{"formula": "(11-20)-oriented rhombohedral InCdSbS surface", "sg": "R3m", "case": "thickness t = 11.0 Å", "xc": "TM", "remark": "doubtful: it includes the strain energy of another functional's geometry", "surface formation energy [J/m2]": 0.33}
{"formula": "tetragonal Zr2Co2Zn intermetallic", "sg": "P4/mbm", "case": "(111) surface", "xc": "r²SCAN", "surface formation energy [J/m2]": 1.91}
{"formula": "tetragonal NiCu3 intermetallic", "sg": "P4/mmm", "case": "(110) surface, thickness t = 5.3 Å", "xc": "HSE06", "remark": "doubtful: it includes the strain energy of another functional's geometry", "surface formation energy [J/m2]": 1.64}
{"formula": "monoclinic SrTi3O7 (strontium titanium oxide)", "sg": "P21/m", "case": "(100) surface", "xc": "r²SCAN", "surface formation energy [J/m2]": 0.92}